First-principles data

Ti₂NbPt (space group Ama2, No. 40) by DFT-r2SCAN -> unit cell volume 261.3 Å³, number of formula units Z 4
6H-perovskite Ba₃TmRu₂O₉ by DFT-r2SCAN -> volume of the unit cell (30 atoms) 430.5 Å³
La₄O₄SeS₂ (space group Amm2, No. 38) by DFT-r2SCAN -> unit cell volume 452.1 Å³, number of atoms in the cell 22
orthorhombic Sb2Se3 (space group Pnma) by r²SCAN+rVV10 -> conventional cell volume 556.2 Å³, number of atoms in the cell 20, volume per atom 27.81 Å³
AuCoO2 (space group P63/mmc) by BLYP+U -> cell volume 94.81 Å³, number of formula units Z 2
In₃NPSb (space group P3m1, No. 156) by DFT-PBEsol -> unit cell volume (Z = 1) 146.7 Å³, volume per atom 24.45 Å³
Pb4Te3Se (space group Pm-3m) by DFT-PBEsol -> unit cell volume 257.8 Å³, number of atoms in the cell 8
HgCd₃SeTe₃ (space group R3m, No. 160) by DFT (LDA) -> cell volume (hexagonal axes) 765.2 Å³, number of formula units Z 3